Simulation summary

When Sn₂C₃ (R3̄m, No. 166) is calculated with rVV10, the unit-cell volume (hexagonal axes, Z = 6) is 448.7 Å³.

When Ca3MgCuAg (I4/mmm) is calculated with PET-OMat-S (machine-learned potential), the cell volume V (Z = 4) is 636.3 Å³.

We ran HSE06 on BiGaO₃ (Pmc2₁, No. 26) and found that its unit cell volume (10 atoms) is 129.2 Å³.

When SrNi₂Ge₂ (I4/mmm, No. 139) is calculated with PBE, the volume of the conventional unit cell (10 atoms) is 182.5 Å³ and the volume per atom is 18.25 Å³.

We ran PBE0 on dirubidium carbonate (P2₁/c, No. 14) and found that its cell volume (Z = 4) is 450.0 Å³ and its volume per atom is 18.75 Å³.

When YPb2 (Cmcm) is calculated with PBEsol, the cell volume is 329.8 Å³ and the number of atoms in the cell is 12.

We ran r2SCAN+U on Gd₂W₄O₁₅ (P2₁/c, No. 14) and found that its unit cell volume (42 atoms) is 686.3 Å³.

We ran PBEsol on RhAg₂CuAl₄ (P3m1, No. 156) and found that its unit cell volume (Z = 1) is 123.2 Å³ and its volume per atom is 15.40 Å³.